At the HSE level, Ga2MoO6 (space group P4_2/mnm) shows a computed Eg^dir of 2.00 eV and a computed fundamental gap including spin–orbit effects of 2.00 eV. According to r2SCAN+rVV10, anti-La2O3-type Mg3Sb2 has a computed Eg^dir of 1.76 eV and a computed fundamental gap including spin–orbit effects of 0.44 eV. As measured, it has a band gap of 0.82 eV (α, 298 K).